At the optPBE-vdW level, As2 Cu4 La2 P1 (space group C2221) (remark: doubtful: it includes the strain energy of another functional's geometry) shows an energy of mixing from La2Cu4P3 and La2Cu4As3 in the I-4m2 structure of 15.37 meV/atom.